## hexagonal Mn₂MoN₃ (space group P6₃/mmc, hexagonal)
r2SCAN results
net magnetic moment μ: 0.00 μ_B/atom

## tetragonal Ta₂CN₂ (space group P-4m2, tetragonal)
r2SCAN results
net magnetic moment μ: 0.00 μ_B/atom

## rhombohedral NBr₃Cl₂ (space group R3m, rhombohedral)
r²SCAN+D3 results
net magnetic moment μ: 0.00 μ_B/atom

## cubic K₂Hg₅Cl₁₂ (space group F-43m, cubic)
r²SCAN+rVV10 results
net magnetic moment μ: 0.00 μ_B/atom